Pt₃In₂Bi intermetallic (space group Cmcm, No. 63) was studied in r2SCAN, where its density of electronic states at ε_F equals 0.38 per eV per atom. Within r2SCAN, V₃S₄ (vanadium sulfide) (space group P6₃/m, No. 176) is found to have a magnetization M of 0.0 μB/atom. Within PBEsol, HfPd4Au4 (space group I4/mmm) is found to have an electronic density of states near the Fermi level (within about 0.2 eV) of 0.245 states/eV per atom. Within HSE06, Na₂TlMnO₄ (sodium thallium manganese oxide) (space group P2/m, No. 10) is found to have a computed band gap of 2.0 eV. BaSr₂Zn₆Al₃ intermetallic (space group P4/mmm, No. 123) was studied in r2SCAN, where its computed band gap equals 0.0 eV. Within r2SCAN, Pt₅GeSi (space group P4/mmm, No. 123) is found to have a Si 3p orbital occupancy per atom of 2.9 and an occupied Si 3p band center relative to the Fermi level of -5.29 eV. Conduction-band electrons in LiAsF₆·3H₂O (space group P6₃mc, No. 186) was studied in r2SCAN + spin-orbit coupling, where its thermopower at 900 K for a doping level of 1e+18 cm⁻³ equals -633 μV K⁻¹, its thermopower at 900 K for a doping level of 1e+19 cm⁻³ equals -435 μV K⁻¹, its thermopower at 900 K for a doping level of 1e+20 cm⁻³ equals -241 μV K⁻¹ and its thermopower at 900 K for a doping level of 1e+21 cm⁻³ equals -73 μV K⁻¹. Within r2SCAN + spin-orbit coupling, In₅CuSe₄S₄ (space group P4̄2m, No. 111) (remark: The undoped crystal's own electrons and holes change the coefficient by 10 μV/K or more up to 10¹⁹ per cm³ at 600 K and up to 10²⁰ at 900 K, and the second set's often at heavier doping and lower temperature too. Those values, of which some even have their sign reversed, hang on the gap, and on giving electrons and holes the same relaxation time. r2SCAN usually makes a gap too narrow. HSE06 gives these bands a gap of 1.34 eV; The holes are so heavy that they may hop rather than move in bands, which the calculation assumes) is found to have an intrinsic conductivity per unit relaxation time (σ/τ) at T = 600 K of 0.035 ×10¹⁸ per Ω m s and an intrinsic conductivity per unit relaxation time (σ/τ) at T = 900 K of 0.41 ×10¹⁸ per Ω m s.